Calculated properties

[r²SCAN] Li7H5O (Cmcm, orthorhombic): energy above hull = 46 meV/atom, cohesive energy = 2.74 eV/atom, density = 1.09 g/cm³
[r²SCAN] CdCu2SiSe2S2 (C2, monoclinic): hydrostatic piezoelectric coefficient = 0.3 pC/N, least principal strain coefficient in a field along the polar axis = -2.9 pC/N, largest piezoelectric shear coefficient = 6.7 pC/N, largest coupling of a shear thickness vibration = 1.6 %, sensing figure of a clamped film = 2.8 GV/m
[r2SCAN with HSE06 band edges] Mo3Mg2O8 (P63mc, hexagonal), Cl substitutional on O, Wyckoff site 2a, x = 0, y = 0, z = 0.05: transition level above valence band (+1/0) = 2.03 eV, transition level below conduction band (+1/0) = 0.95 eV
[SG4] GaIn5P4Sb2 (C222, orthorhombic): elastic Debye temperature = 249.4 K